Formula; Space group; Theory; Result
SrAl2Sb2O7; R32; r2SCAN; low-frequency dielectric constant 7.9
titanite-type CaAlSiO4F; -; GW (G0W0 from r2SCAN); calculated band-gap energy 8.85 eV